compound	symmetry	method	result
tetragonal RbInTe₂	I4/mcm, no. 140	DFT (PBEsol)	unit cell volume (Z = 4) 561.7 Å³
monoclinic AgBi₃S₅	C2/m, no. 12	DFT (PBE)	unit cell volume 923.8 Å³; number of formula units Z 4
Ba2Au3Zn4Ga	P-4m2	r2SCAN meta-GGA	unit cell volume (10 atoms) 225.1 Å³; volume per atom 22.51 Å³
Rb2PbO2	P-1	r²SCAN+rVV10	unit cell volume 489.2 Å³; number of atoms in the cell 20
cubic Cu₂O	Pn3̄m, no. 224	r²SCAN+D4	unit cell volume 76.28 Å³; number of formula units Z 2; volume per atom 12.71 Å³
tetragonal Mg₃BN₃	P4/mmm, no. 123	rVV10	unit cell volume (Z = 1) 76.37 Å³
Al4As3Sb	I-42m	DFT (PBEsol)	unit cell volume 780.7 Å³; number of formula units Z 4
Ga2PbBr6	R3	DFT-LDA	unit cell volume (hexagonal axes) 831.0 Å³; number of atoms in the cell 27